Compound & Space group & System & Theory & Result \\
\hline
magnesium zirconium trioxide & R3c & $\mathrm{Kr_{i}}$ & r2SCAN, against HSE06's band edges & E$_C$ − E$_D$ 3.98 eV; acceptor level position above E$_v$ 5.92 eV; ionization energy of the deepest defect level, measured from the nearer band edge 2.48 eV \\
pre-perovskite lead titanium oxide & - & $\mathrm{Y_{Ti}}$ & r2SCAN, against HSE06's band edges & E$_C$ − E$_D$ 2.54 eV \\
Ca$_4$Bi$_6$O$_{13}$ & Amm2 & $\mathrm{Ru_{i}}$ & r2SCAN, against HSE06's band edges & E$_C$ − E$_D$ 0.85 eV; ionization energy of the deepest defect level, measured from the nearer band edge 1.27 eV; acceptor level position above E$_v$ 2.47 eV \\
Ag2HgSiSeS3 & Cm & V on Si's site & r2SCAN, against HSE06's band edges & E$_C$ − E$_D$ 0.70 eV; acceptor level position above E$_v$ 1.20 eV; ionization energy of the deepest defect level, measured from the nearer band edge 0.64 eV \\
beryllium telluride & P6$_3$mc & $\mathrm{H_{i}}$ & r2SCAN, against HSE06's band edges & E$_C$ − E$_D$ 2.13 eV; ionization energy of the deepest defect level, measured from the nearer band edge 0.76 eV; acceptor level position above E$_v$ 0.76 eV; H⁺ interstitial formation energy at the valence band edge 1.63 eV \\
beta-trilithium tantalate & - & $\mathrm{H_{i}}$ & r2SCAN, against HSE06's band edges & E$_C$ − E$_D$ 1.56 eV; ionization energy of the deepest defect level, measured from the nearer band edge 1.56 eV; acceptor level position above E$_v$ 4.65 eV; formation energy of interstitial H⁺ with the Fermi level at the valence band maximum (H$_2$ gas reference) -2.11 eV \\
Hf$_3$ZrO$_8$ & P$\bar{1}$ & $\mathrm{F_{i}}$ & r2SCAN, against HSE06's band edges & E$_C$ − E$_D$ 3.85 eV; acceptor level position above E$_v$ 1.66 eV; ionization energy of the deepest defect level, measured from the nearer band edge 1.66 eV \\
mercury titanate & P2$_1$/c & $\mathrm{Vac_{O}}$ & r2SCAN, against HSE06's band edges & E$_C$ − E$_D$ 1.82 eV; ionization energy of the deepest defect level, measured from the nearer band edge 1.72 eV \\
silicon monoselenide & Cmc2$_1$ & $\mathrm{H_{i}}$ & r2SCAN+rVV10, against HSE06's band edges & E$_C$ − E$_D$ 0.68 eV; acceptor level position above E$_v$ 0.34 eV; ionization energy of the deepest defect level, measured from the nearer band edge 0.34 eV; H⁺ interstitial formation energy at the valence band edge 1.41 eV \\
BiInTe$_3$ & P2$_1$/m & $\mathrm{Co_{i}}$ & r2SCAN+rVV10, against HSE06's band edges & E$_C$ − E$_D$ 0.02 eV; ionization energy of the deepest defect level, measured from the nearer band edge 0.35 eV \\
Hf$_3$O$_3$N$_2$ & Cmcm & $\mathrm{Cr_{Hf}}$ & r2SCAN, against HSE06's band edges & E$_C$ − E$_D$ 3.40 eV; acceptor level position above E$_v$ 1.74 eV; ionization energy of the deepest defect level, measured from the nearer band edge 1.74 eV \\
CeHf$_3$O$_8$ & P1 & $\mathrm{Sc_{Hf}}$ & r2SCAN, against HSE06's band edges & E$_C$ − E$_D$ 2.52 eV; ionization energy of the deepest defect level, measured from the nearer band edge 1.13 eV; dopant acceptor ionization energy E$_A$ − E$_V$ 1.13 eV \\